Simulation summary

Formula & Space group & Case & Method & Remark & Result \\
\hline
Y-Cu-Ga-Al compound Y$_3$CuGa$_2$Al$_3$ & P-62m & - & r2SCAN & - & Ga 4p electron count per atom (filled states) 2.4; Ga 4p-band center vs. E$_F$ (occupied states) -2.39 eV; Al 3p electron count per atom (filled states) 2.3; Al 3p-band center vs. E$_F$ (occupied states) -3.15 eV \\
CoRh4Al5 & P4/m & - & mBEEF & - & density of electronic states g(E) within roughly 0.2 eV on either side of the Fermi level 0.279 states/eV per atom \\
bct In (101)/cubic ZrRh$_3$ (111) interface & - & - & r2SCAN+rVV10 & - & work of separation W$_{sep}$ 2.98 J/m^2; shortest interfacial contact distance 2.71 Å; V$_{CPD}$ -0.561 eV \\
Al$_3$MnNiPtZr$_3$ & P-6 & - & r2SCAN & - & B$_0$ 152 GPa \\
Ge$_2$N$_7$Ti$_4$ & R-3m & - & r2SCAN & - & mean atomic volume 10.7 A^3/atom \\
Ba$_{15}$F$_{24}$MnO$_4$ & Cm & (2 4 -1) surface plane & r2SCAN & - & E$_{surf}$ 0.36 J/m^2 \\
Ir$_3$Ta in contact with ZrO$_2$ & - & - & r2SCAN with HSE06 band edges & a learned potential made the glass; doubtful & Schottky barrier to the valence band 3.40 eV \\
AuI$_4$KO$_{12}$ & P1 & 300 K & r2SCAN & - & κ$_L$ along a 0.42 W/m·K; lattice thermal conductivity along the b axis 0.78 W/m·K; lattice thermal conductivity along [001] 1.1 W/m·K \\
Ca4NiO6 & R-3c & - & r2SCAN & - & energy above the ground-state hull 0.0 meV per atom; E$_{coh}$ per atom 5.37 eV/atom; volumetric mass density 3.96 g cm⁻³ \\
copper indium germanide (Cu$_2$InGe) & P2$_1$/m & - & r2SCAN & - & mean atomic volume 16.5 A^3/atom \\
Ba2LaIrO6 & C2/m & +0.5% biaxial strain in the (001) plane & r2SCAN & - & unit cell dimension a 10.53 Å; lattice parameter b 6.067 Å; unit-cell parameter c 6.098 Å; volumetric mass density 7.355 g cm⁻³; average nearest-neighbor distance 2.173 Å; distance from oxygen to the closest atom in its first coordination shell 1.974 Å \\
V(SO4)F & P-1 & - & r2SCAN+U & - & B$_0$ 58 GPa \\